First-principles data

HSE run on MgHg2S3 (Cc) finished: unit cell volume (Z = 4) = 596.0 Å³
MACE-MPA-0 (machine-learned potential) run on AlSi₂O₆ (C222) finished: unit cell volume (18 atoms) = 274.7 Å³, volume per atom = 15.26 Å³